Simulation summary

PET-OMat-S+D3(BJ) (machine-learned potential) predicts that rhombohedral Sr2PI (#166) has a unit cell volume (hexagonal axes, 12 atoms) of 402.3 Å³.
DFT-r2SCAN gives Rb2SrHfO4 (I-4) a unit cell volume (Z = 2) of 352.6 Å³ and a volume per atom of 22.04 Å³.
MACE-MPA-0 (machine-learned potential) gives rock-salt CdS (Fm-3m) a unit cell volume (Z = 4) of 166.9 Å³.
DFT-r2SCAN gives orthorhombic GaRhCl6 (#43) a unit cell volume (Z = 8) of 1478 Å³.
PET-OMat-S (machine-learned potential) predicts that trigonal Au4CoAgSn6 (#156) has a unit cell volume of 271.1 Å³ and a number of formula units Z of 1.
PET-OMat-S (machine-learned potential) gives orthorhombic Be2PN3 (#36) a unit cell volume (Z = 4) of 190.6 Å³ and a volume per atom of 7.940 Å³.
DFT-PBE predicts that orthorhombic Cd4Se3Te (#38) has a unit cell volume of 501.9 Å³ and a number of formula units Z of 2.
DFT-r2SCAN predicts that cubic TiNb3N4 (#221) has a unit cell volume (Z = 1) of 83.68 Å³ and a volume per atom of 10.46 Å³.
DFT-PBEsol predicts that Ti2SiGe (C2/m) has a unit cell volume of 119.3 Å³, a number of atoms in the cell of 8 and a volume per atom of 14.91 Å³.
DFT-PBEsol predicts that monoclinic HfTiGe2Si2 (#5) has a unit cell volume of 188.2 Å³ and a number of formula units Z of 2.
r2SCAN+U+rVV10 gives Ti2VCl6 (C2/m) a unit cell volume (Z = 2) of 404.3 Å³.
DFT (LDA) gives orthorhombic FeCoPtNi (#47) a unit cell volume (4 atoms) of 46.23 Å³ and a volume per atom of 11.56 Å³.
PBE+D3(BJ) gives monoclinic ordered Sb2S1.5Te1.5 (#12) a unit cell volume (20 atoms) of 565.6 Å³.
DFT (LDA) predicts that Ni2AgGa2 (P-3m1) has a unit cell volume (Z = 1) of 69.33 Å³.
DFT-r2SCAN gives tetragonal Hf3NiH4 (#123) a unit cell volume (Z = 1) of 84.00 Å³.
DFT-PBEsol predicts that Zr2WGe6 (C222) has a unit cell volume of 298.8 Å³, a number of atoms in the cell of 18 and a volume per atom of 16.60 Å³.
DFT-PBEsol predicts that cubic Ti2Pt6B (#225) has a unit cell volume of 517.4 Å³ and a number of atoms in the cell of 36.
vdW-DF-cx gives orthorhombic Cd2HgSeTe2 (#44) a unit cell volume (Z = 2) of 313.8 Å³.
PET-OMAD-S (machine-learned potential) gives orthorhombic Si3C2Ge (#44) a unit cell volume of 156.8 Å³ and a number of formula units Z of 2.
r2SCAN+D4 predicts that monoclinic GeSiSe3 (#14) has a unit cell volume of 521.0 Å³ and a number of formula units Z of 4.
DFT-r2SCAN gives SmOsSi3 (I4mm) a unit cell volume of 175.7 Å³ and a number of atoms in the cell of 10.
optPBE-vdW predicts that Pd5Ag (P4/mmm) has a unit cell volume of 95.14 Å³, a number of atoms in the cell of 6 and a volume per atom of 15.86 Å³.
DFT-r2SCAN predicts that rock-salt ScAs (Fm-3m) has a unit cell volume (8 atoms) of 164.1 Å³ and a volume per atom of 20.51 Å³.
DFT-r2SCAN predicts that MgCoH3 (Pm-3m) has a unit cell volume of 36.00 Å³ and a number of formula units Z of 1.